When Mg2 Pb5 S5 Se2 (space group R3m) is calculated with HSE06, the volume per atom is 24.8 Å3/atom.
We ran SevenNet-l3i5 (machine-learned potential) on Au1 Ba1 Ca1 Sb1 (space group F-43m) and found that its lowest optical-branch frequency at the BZ center (negative for an imaginary mode) is 39.46 cm^-1.
When 1T-titanium(IV) telluride (space group P-3m1) (T/K = 300) is calculated with r2SCAN+rVV10 (remark: metallic, and in good metals electrons carry most of the heat; the lattice part leaves out scattering by electrons, so may be too high), the r²SCAN Wiedemann-Franz electronic thermal conductivity κel at room temperature is 8.3 W/(m K), the phononic part of the thermal conductivity is 8.4 W/(m K), the κL (isotopically pure) is 8.5 W/(m K), the polycrystalline lattice thermal conductivity (100 nm grain size) is 5.5 W/(m K), the thermal diffusivity α (lattice only) is 5.8 mm²/s, the volumetric heat capacity at constant volume is 1.45 MJ/(m³ K) and the heat-capacity-weighted anharmonic phonon linewidth as a percentage of frequency is 1.7.
When interstitial O in beta-Sr2SiO4 (space group P21/c) is calculated with r2SCAN with HSE06 band edges (remark: further charges may be stable), the E_ZPL (electron capture, initial charge -1) is 3.39 eV, the relaxation energy for electron capture in charge state -1 is 2.07 eV, the average vibrational quantum for electron capture by a centre of charge -1 is 72 meV, the Huang–Rhys factor (lower bound) for electron capture in the -1 charge state is 28.8, the classical barrier for electron capture by multiphonon emission at a center of charge -1 is 0.21 eV and the luminescence peak if a centre of charge -1 captures an electron radiatively is 1.33 eV.
When Br8 K3 Pb1 Tl3 (space group R-3m) is calculated with r2SCAN+rVV10, the distance between the nearest lead and bromine atoms is 3.05 angstrom, the distance between the nearest potassium and bromine atoms is 3.25 angstrom and the distance between the nearest thallium and bromine atoms is 3.31 angstrom.
We ran r2SCAN+rVV10 on Hf3Ge(100) on a Cu(100) substrate and found that its ideal work of separation is 3.51 J/m^2, its minimum atom–atom distance between film and substrate is 2.48 angstrom and its contact potential difference Φ(film) − Φ(substrate) is -0.884 eV.
We ran r2SCAN on Ba6 Mg1 Zn5 (space group Cmmm) and found that its principal component of the electric field gradient at the magnesium site is -0.18 ×10²¹ V/m², its Mg-site field-gradient asymmetry parameter is 0.93, its magnitude of CQ(Mg) is 0.885 MHz and its highest NQR transition frequency for Mg is 0.237 MHz.
When Ni substituting for Zn in Ca5 O6 Zn1 (space group C2/m) is calculated with r2SCAN with HSE06 band edges, the (-1/-2) double acceptor level above the valence band is 4.79 eV and the (-1/-2) double acceptor level below the conduction band is 0.36 eV.